{"compound": "FrRb₂PtO₂", "space_group": "Pnnm", "method": "r2SCAN+rVV10", "formation energy relative to the convex hull [meV per atom]": 2, "calculated density [g/cm3]": 6.49, "formation energy with SOC [eV atom⁻¹]": -1.054}
{"compound": "β-Si₃N₄", "system": "Si-on-N antisite adjacent to O at an interstitial site", "method": "DFT-HSE06", "remark": "Si_N–O_i can rearrange into a lower defect", "spin magnetic moment in the -1 charge state [Bohr magnetons]": 0, "spin magnetic moment in the -3 charge state [Bohr magnetons]": 0}
{"compound": "PtInAl", "space_group": "Pnma", "method": "DFT-r2SCAN", "nearest-neighbour bond length d(Pt–Al) [Å]": 2.53, "nearest-neighbour bond length d(Pt–In) [Å]": 2.83}
{"compound": "Na₄TeO₅", "space_group": "I4", "method": "TPSSh", "calculated band gap [eV]": 3.00}
{"compound": "Mg₆NPAs₂", "space_group": "Fm3̄m", "method": "GAM", "remark": "without LO-TO splitting", "highest-frequency Γ mode without LO–TO splitting [cm^-1]": 503}
{"compound": "Ba₄P₂S", "space_group": "I4₁/amd", "system": "P-site Se, 1 out of 8", "method": "DFT-PBEsol", "energy of substitution [eV]": -1.47}
{"compound": "a-Co₇₉Si₁₀B₁₁ (at.%)", "method": "DFT-r2SCAN", "remark": "a learned potential made the glass", "harmonic heat capacity at 500 K [kJ/(kg K)]": 0.469, "harmonic heat capacity at 600 K [kJ/(kg K)]": 0.476}
{"compound": "Zn₂GeO₄", "space_group": "Cmmm", "system": "at the lattice parameters of Zn₂SnO₄", "method": "PBE0", "min. optical phonon freq. at Γ (imag. as negative) [cm^-1]": -120.6}
{"compound": "Pm3̄m ThRh₃(110)/Pbca PdS₂(001)", "method": "r2SCAN+rVV10", "remark": "this method failed a lab check: work of separation", "work of separation [J m-2]": 2.05}
{"compound": "P6/mmm LaGa₂(0001)/P3̄m1 HfS₂(0001)", "method": "r2SCAN+rVV10", "remark": "this method failed a lab check: work of separation", "work of separation [J m-2]": 1.99}
{"compound": "Ti5Rh4Au", "space_group": "Pmmm", "method": "DFT-r2SCAN", "volume [Å³ per atom]": 15.2}
{"compound": "Pnma IrGe(001)/F4̄3m ZnS(100)", "method": "r2SCAN+rVV10", "remark": "this method failed a lab check: work of separation", "work of separation [J m-2]": 1.23}
{"compound": "Ba₂Rh₄InSn₃", "space_group": "P4̄m2", "method": "DFT-r2SCAN", "position of the reflectivity dip [nm]": 660, "reflectivity at the dip [%]": 52}
{"compound": "BAs", "system": "interstitial vanadium diffusion, zinc-blende, +1 charge state, unpaired electrons: 2", "method": "DFT-HSE06", "remark": "this method missed its lab check", "migration energy Em for 3D transport [eV]": 2.48}
{"compound": "MgZn₂TeO₆", "space_group": "C2/c", "method": "DFT-r2SCAN", "calculated band gap [eV]": 2.65}
{"compound": "Pt5Ni7", "space_group": "C2/m", "system": "(001) surface, 11.0 Å film", "method": "DFT-HSE06", "calculated band gap [eV]": 0.00}